First-principles data

Formula & Theory & Remark & Result & experiment \\
\hline
C2/c LuNbO4(010) on Cmcm CsCuO(100) & r2SCAN+rVV10 with HSE06 band edges & - & E_v(LuNbO₄) - E_v(CsCuO) -3.17 eV; E_c(LuNbO₄) - E_c(CsCuO) -0.157 eV & - \\
I4/mmm Cs2HgO2(001) on I41/a BaAu2O4(112) & r2SCAN+rVV10 with HSE06 band edges & - & E_v(Cs₂HgO₂) - E_v(BaAu₂O₄) 0.0762 eV; E_c(Cs₂HgO₂) - E_c(BaAu₂O₄) 0.479 eV & - \\
P-4m2 InGaSb2(100) [zincblende (110)] on I-42d CuGaS2(110) & r2SCAN+rVV10 with HSE06 band edges & - & E_v(InGaSb₂) - E_v(CuGaS₂) 1.05 eV; E_c(InGaSb₂) - E_c(CuGaS₂) -1.02 eV & - \\
InGaP₂(100) [zincblende (110)]/AlGaAs₂(100) [zincblende (110)] heterojunction & r2SCAN+rVV10 with dielectric-dependent hybrid r2SCAN band edges & not checked against measurements & E_v(InGaP₂) - E_v(AlGaAs₂) -0.07 eV; E_c(InGaP₂) - E_c(AlGaAs₂) -0.03 eV & - \\
F-43m AlSb(100) on P4/nmm BiOF(001), fit 2 & r2SCAN+rVV10 with HSE06 band edges & - & E_v(AlSb) - E_v(BiOF) 4.22 eV; E_c(AlSb) - E_c(BiOF) 1.57 eV & - \\
Bi₂Te₂Se(0001)/Ag₅SbS₄(110) heterojunction & r2SCAN+rVV10 with HSE06 band edges & - & E_v(Bi₂Te₂Se) - E_v(Ag₅SbS₄) 0.61 eV & - \\
I4/mmm PbF4(001) on Pnma BaBr2(100) & r2SCAN+rVV10 with HSE06 band edges & - & E_v(PbF₄) - E_v(BaBr₂) -2.83 eV; E_c(PbF₄) - E_c(BaBr₂) -4.26 eV & - \\
F-43m GaN(111)B on F-43m SiC(111)A, fit 4 & r2SCAN+rVV10 with HSE06 band edges & - & E_v(GaN) - E_v(SiC) -1.27 eV; E_c(GaN) - E_c(SiC) -0.490 eV & the interface of SiC with GaN: valence band offset = 1.02 eV (in size, on 6H-SiC, type-II), conduction band offset = 0.62 eV (in size, on 6H-SiC, type-II) \\